We ran a relaxation time of 10 fs in r2SCAN with spin-orbit coupling on NaGeAs (R3m, No. 160) (temperature: 300, doping: 20) and found that its maximum n-type power factor at room temperature (τ = 10 fs) is 15.1 μW/(cm K²) and its p-type power factor maximised over carrier concentration at room temperature for a 10 fs scattering time is 14.9 μW/(cm K²).
When Li2HgSnTe4 (I-4, No. 82) (temperature: 300, doping: 20) is calculated with a relaxation time of 10 fs in r2SCAN with spin-orbit coupling, the maximum n-type power factor at room temperature (τ = 10 fs) is 7.2 μW/(cm K²) and the p-type power factor maximised over carrier concentration at room temperature for a 10 fs scattering time is 6.7 μW/(cm K²).